- Zn₃B₇O₁₃F boracite, temp. 300 K: DFT-r2SCAN phonon frequency below which 50% of the heat is carried 70 cm⁻¹, phonon frequency below which 90% of the heat is carried 327 cm⁻¹
- C₁₃H₈O₃S in No. 15: r2SCAN+rVV10 electron m* at 7° relative to the a axis 1.1 m_0, conduction-band effective mass at 7° from the normal to the (001) plane 9.5 m_0, effective electron mass in the b direction 24 m_0
- NiVP in No. 62: DFT-r2SCAN B_0 181 GPa
- PuRb₂O₂Cl₄ (1 0 0) surface in No. 12, Rb-terminated, with O beneath: r2SCAN+rVV10 mean in-plane tensile surface stress 0.0 N/m
- Be₄Ti₃C₅ (011̄8) surface in No. 166: DFT-r2SCAN workfunction 4.2 eV
- Cu₂Mg₂Ca₃As₄ in No. 164: HSE06 with spin–orbit coupling thermopower S (undoped, T = 600 K) 117 μV K⁻¹, thermopower S (undoped, T = 900 K) 95 μV K⁻¹
- corundum Al₂O₃, diffusion of the N_O-V_O complex, q=-1: DFT-HSE06 (remark: At the highest saddle the closed shell isn't the lowest electronic state; this method missed its lab check) E_mig for diffusion in three dimensions 5.21 eV
- Pb₂CuO₄H₄Cl₂ in No. 99: r2SCAN+rVV10 phonon free energy F_ph(50 K) 124 meV/atom, phonon free energy F_ph(100 K) 121 meV/atom, phonon free energy F_ph(200 K) 107 meV/atom, phonon free energy F_ph(298 K) 87 meV/atom, phonon free energy F_ph(600 K) -9 meV/atom, phonon free energy F_ph(1000 K) -185 meV/atom